[HSE] Sr2GeS4 in P21/m: calculated band gap = 3.41 eV
[r2SCAN0] RbClF6 in No. 166, cell parameters taken from RbBrF6: calculated band gap = 5.42 eV
[HSE] AlLi5Cl8 in No. 65: calculated band gap = 6.78 eV
[HSE] DyK3F6 in No. 160 (remark: 4f levels left out): calculated band gap = 5.91 eV